DFT results

Compound	Symmetry	Case	Theory	Remark	Surface energy [J/m²]
RbNb3Se3	P21/m	(001) surface	DFT (r2SCAN)	-	0.16
tetragonal Zr2N(101) surface	#136	-	DFT (r2SCAN)	-	2.31
Y5Ge3	P63/mcm	(10-11) surface	r2SCAN+rVV10	-	1.51
SrCuAs	P-6m2	(11-20) surface, 10.4 Å film	vdW-DF2	doubtful: it includes the strain energy of another functional's geometry	0.75
orthorhombic (BF3)(PF3)	#19	(001)-oriented surface	r2SCAN+rVV10	perhaps lowered by a distortion	0.09
hexagonal Sc3Ir2In3(11-21) surface	#189	-	DFT (r2SCAN)	-	1.25
Co2HfGe	Fm-3m	(210) surface	DFT (r2SCAN)	-	2.32
tetragonal V3P(310) surface	#82	-	DFT (r2SCAN)	-	2.51
Mg6In2N	P4/mmm	(201) surface	DFT (r2SCAN)	-	0.88
orthorhombic TmRuGe(001) surface	#62	top layer Tm, then Ge	DFT (r2SCAN)	-	1.66
CaAuCuGe2	I-4m2	(100) surface, 6.3 Å film	r2SCAN+SOC	doubtful: it includes the strain energy of another functional's geometry	1.01
monoclinic Ba7Ca(O2)8(010) surface	#8	-	DFT (PBEsol)	-	0.78
cubic NbFeSn(110) surface	#216	-	DFT (r2SCAN)	-	1.93
tetragonal LaOs2Si2(001) surface	#139	top layer half a plane of La, then Si	DFT (r2SCAN)	-	1.41
Ba7Ir6O19	C2/m	(001) surface	DFT (r2SCAN)	-	0.59
monoclinic CaLaAgTe3(010) surface	#11	6.5-Å-thick slab	DFT (r2SCAN)	-	0.71
YHf2N3	P-3m1	(10-12) surface	DFT (r2SCAN)	-	1.54
cubic Ta3Sn(100) surface	#223	-	DFT (r2SCAN)	-	2.26
PtO2	P63mc	(0001) surface	r2SCAN+rVV10	-	0.26
monoclinic Pd5Ag2(001) surface	#15	10.7-Å-thick slab	r2SCAN+SOC	doubtful: it includes the strain energy of another functional's geometry	1.64
Li5AgIn4Al2Te12	C2	(130) surface	DFT (r2SCAN)	-	0.35
rhombohedral Zn2In2O5(11-20) surface	#160	-	DFT (r2SCAN)	-	0.94
orthorhombic CdSb2(010) surface	#33	top layer Sb, then Cd	r2SCAN+rVV10	-	0.55
monoclinic Ca2Sn3O8(110) surface	#12	top layer O, then O and Ca	DFT (r2SCAN)	-	1.24